Computed values

r2SCAN+rVV10 gives Ac2BiO2 (Cmce) a unit cell volume (40 atoms) of 1033 Å³. HSE06 hybrid DFT gives Ti<sub>4</sub>SiO (P2/m, #10) a cell volume (Z = 1) of 84.05 Å³ and a volume per atom of 14.01 Å³.